First-principles data

NiYSb in No. 216; r2SCANh; cell volume V 252.1 Å³; number of formula units Z 4
NbVC2 in No. 123; PBE; cell volume V 41.06 Å³; number of atoms in the cell 4